## In2AlP2Sb (P3m1, no. 156)
DFT (PBEsol) results
unit-cell volume: 159.2 Å³
number of formula units Z: 1

## Ti4HgPbC2 (P-6m2, no. 187)
MACE-MPA-0 (machine-learned potential) results
unit cell volume: 122.9 Å³
number of atoms in the cell: 8